compound & space group & case & method & bulk modulus [GPa] \\
\hline
NiScTeO$_6$ & P4$_2$nm & - & r²SCAN+U & 168 \\
CaFeRuB$_2$ & I$\bar{4}$m2 & - & r2SCAN & 88 \\
RaSnF6 & R-3 & - & HSE06 & 23 \\
MgAsP & I2$_1$2$_1$2$_1$ & superlattice with a 1 + 1 repeat & LDA & 42 \\
Ti$_4$Mn$_4$Al & R$\bar{3}$ & - & PBEsol & 171 \\
La$_4$CoZn$_3$ & P4/mmm & - & r2SCAN & 50 \\
CuBe & P6$_3$/mmc & - & r2SCAN & 148 \\
CaBiO$_2$F & P2$_1$/m & - & r2SCAN & 51 \\
Y$_3$ScSi$_2$ & Immm & - & r2SCAN & 72 \\
AgCuAl$_2$Se$_4$ & I$\bar{4}$ & - & vdW-DF2 & 48 \\
Sn$_3$GeSi$_{10}$ & R3m & - & MACE-MPA-0 (machine-learned potential) & 74 \\
RuCu$_3$ & Cmmm & - & PET-MAD-S 1.6 (machine-learned potential) & 167 \\